First-principles data

r²SCAN+rVV10 with HSE06 band edges run on F-43m ZnTe(100) on I4/mmm K2UO4(001) finished: valence offset (film less substrate) = 2.17 eV, conduction offset (film less substrate) = 0.92 eV
r²SCAN+rVV10 with HSE06 band edges run on PbS (111) (Fm-3m)/NdCuS₂ (001) (P2₁/c) heterojunction (remark: 4f levels left out) finished: valence offset (film less substrate) = 1.15 eV
r²SCAN+rVV10 with HSE06 band edges run on BaSrTi₂O₆ (110) (I4mm) [perovskite (100)]/HfO₂ (001) (P4₂/nmc) heterojunction finished: valence offset (film less substrate) = 0.96 eV, conduction offset (film less substrate) = -2.04 eV
r²SCAN+rVV10 with HSE06 band edges run on BeO (11-20) (P6₃mc)/RbCl (110) (Fm-3m) heterojunction finished: valence offset (film less substrate) = -0.36 eV, conduction offset (film less substrate) = 2.94 eV
HSE run on AgAlSe₂ (101) (I-42d)/CdGeAs₂ (101) (I-42d) heterojunction, fit 2 (remark: this method missed its lab check) finished: valence offset (film less substrate) = -1.50 eV, conduction offset (film less substrate) = 0.35 eV
r²SCAN+rVV10 with HSE06 band edges run on P63/mmc CuAlO2(10-10) on P42/mnm TiO2(100) finished: valence offset (film less substrate) = 1.46 eV, conduction offset (film less substrate) = 1.58 eV
r²SCAN+rVV10 with HSE06 band edges run on ScPO₄ (100) (I4₁/amd)/Ca₂SnO₄ (010) (Pbam) heterojunction finished: valence offset (film less substrate) = -0.637 eV, conduction offset (film less substrate) = 1.60 eV
r²SCAN+rVV10 with HSE06 band edges run on PtF₄ (110) (Fdd2)/Ga₂Te₅ (100) (I4/m) heterojunction finished: valence offset (film less substrate) = -1.03 eV, conduction offset (film less substrate) = 0.78 eV
r²SCAN+rVV10 with HSE06 band edges run on P63/mmc LiNbO2(0001) on I-42m Zr3GeO8(101) finished: valence offset (film less substrate) = 3.50 eV, conduction offset (film less substrate) = 0.144 eV
r²SCAN+rVV10 with HSE06 band edges run on PbF₂ (111) (Fm-3m)/TaON (100) (P2₁/c) heterojunction finished: valence offset (film less substrate) = -1.02 eV, conduction offset (film less substrate) = 1.33 eV
r²SCAN+rVV10 with HSE06 band edges run on GeAsSe (001) (Pnna)/SrTe (100) (Fm-3m) heterojunction finished: valence offset (film less substrate) = -1.20 eV, conduction offset (film less substrate) = -1.12 eV
r²SCAN+rVV10 with HSE06 band edges run on ZnGeAs₂ (110) (I-42d)/La₂Zr₂O₇ (110) (Fd-3m) heterojunction finished: valence offset (film less substrate) = 3.34 eV, conduction offset (film less substrate) = -1.18 eV
r²SCAN+rVV10 with HSE06 band edges run on Bi₄Si₃O₁₂ (100) (I-43d)/BiVO₄ (010) (C2/c) heterojunction finished: valence offset (film less substrate) = -0.190 eV, conduction offset (film less substrate) = 1.51 eV
r²SCAN+rVV10 with HSE06 band edges run on InGaAs₂ (100) (P-4m2) [zincblende (110)]/CuAlSe₂ (101) (I-42d) heterojunction finished: valence offset (film less substrate) = 0.393 eV, conduction offset (film less substrate) = -1.36 eV
r²SCAN+rVV10 with HSE06 band edges run on BaTe (100) (Fm-3m)/Sr₃SiO₅ (100) (P4/ncc) heterojunction finished: valence offset (film less substrate) = 2.21 eV, conduction offset (film less substrate) = -1.36 eV
r²SCAN+rVV10 with HSE06 band edges run on Ba₄As₂O (001) (I4/mmm)/GaSb (110) (F-43m) heterojunction finished: valence offset (film less substrate) = -0.34 eV, conduction offset (film less substrate) = 0.18 eV